Simulation summary

When trigonal In2GaAsSb2 (space group P3m1, trigonal) is calculated with PBE, the cell volume is 192.4 Å³ and the number of atoms in the cell is 6.
When rhombohedral MgGa12Al7 (space group R-3, rhombohedral) is calculated with r2SCAN, the cell volume (hexagonal axes, 60 atoms) is 1085 Å³.
When fluorite-type lanthanum dihydride (space group Fm-3m, cubic) is calculated with LDA, the cell volume is 171.7 Å³ and the number of atoms in the cell is 12.
When NiY2GeO6 (space group R-3) is calculated with HSE06, the cell volume (hexagonal axes, Z = 3) is 327.6 Å³.
When MgCd4O5 (space group I-4) is calculated with PBEsol, the cell volume is 305.8 Å³ and the number of atoms in the cell is 20.
When GeSi11C12 (space group P3m1) is calculated with r2SCAN+rVV10, the cell volume (Z = 1) is 250.3 Å³ and the volume per atom is 10.43 Å³.
We ran EAM (force field) on monoclinic Ni5Cu (space group Cm, monoclinic) and found that its cell volume is 134.0 Å³ and its number of formula units Z is 2.
When tetragonal lithium fluoride (LiF) (space group I4/mmm, tetragonal) is calculated with LDA, the cell volume (8 atoms) is 75.42 Å³.